| crystal | space group | case | method | remark | result |
|---|---|---|---|---|---|
| Zr2BiSb2 | P4/mbm | - | r²SCAN | - | energy above the convex hull 98 meV per atom; atomisation energy per atom 4.30 eV atom⁻¹; Fermi-level density of states 0.48 per eV per atom; bare linear specific-heat coefficient γb 5.65 mJ/(mol K²); mass density 8.53 g/cm3; DFT+SOC formation energy -0.560 eV atom⁻¹ |
| Rb2Te5 | C2/m | - | r2SCAN+rVV10 | - | Cv(50 K) 115.5 J/(mol K); Cv(100 K) 154.7 J/(mol K); Cv(200 K) 169.4 J/(mol K); Cv(298 K) 172.2 J/(mol K); Cv(600 K) 174.3 J/(mol K); Cv(1000 K) 174.3 J/(mol K) |
| Ge31Se52Te17 glass | - | - | r2SCAN+rVV10 | a learned potential made the glass | phonon contribution to the entropy at 300 K 4.99 k_B per atom; zero-point energy 26.7 meV per atom |
| thortveitite-type In2Si2O7 | - | - | GGA-PBEsol | - | average linear CTE at 300 K 2.230 ×10⁻⁶ K⁻¹; Grüneisen parameter at 300 K 0.448; CP(T = 300 K) 189.5 J/(mol K); entropy at 298.15 K 190.0 J/(mol K) |
| ThCr2Si2-type NdCo2P2 | - | - | PBEsol+DMFT | - | electronic heat capacity coefficient 33.570 mJ/(mol K²) |
| Cu3Ag | P-1 | - | r²SCAN | - | energy above the convex hull 93 meV per atom; atomisation energy per atom 3.55 eV atom⁻¹; Fermi-level density of states 0.28 per eV per atom; bare linear specific-heat coefficient γb 2.64 mJ/(mol K²); mass density 9.56 g/cm3 |
| Zr4TlC2 | Cmcm | - | r2SCAN, quasi-harmonic to first order, at constant pressure, with the electrons' part, if any | - | r2SCAN isobaric heat capacity at 300 K 154.7 J/(mol K) |
| Ba2HfTe2S2 | I4/mmm | - | r2SCAN+rVV10 | - | S_vib at 50 K 50.4 J/(mol K); S_vib at 100 K 126.7 J/(mol K); S_vib at 200 K 228.9 J/(mol K); S_vib at 298 K 294.7 J/(mol K); S_vib at 600 K 413.7 J/(mol K); S_vib at 1000 K 502.6 J/(mol K) |
| glassy Fe81B11Co8 | - | - | r²SCAN | a learned potential made the glass | phonon contribution to the entropy at 300 K 3.22 k_B per atom; zero-point energy 43.6 meV per atom |
| Co3Ga2Ge2 | Immm | - | PBEsol+DMFT | - | electronic heat capacity coefficient 9.128 mJ/(mol K²) |
| CuAl2-type FeSn2 | - | strained +3% in shear between [100] and [001] | PBEsol+DMFT | - | electronic heat capacity coefficient 43.29 mJ/(mol K²) |
| Ta10Ge7 | P-31m | - | r²SCAN | - | energy above the convex hull 52 meV per atom; atomisation energy per atom 6.62 eV atom⁻¹; Fermi-level density of states 0.46 per eV per atom; bare linear specific-heat coefficient γb 18.7 mJ/(mol K²); mass density 13.73 g/cm3; DFT+SOC formation energy -0.347 eV atom⁻¹ |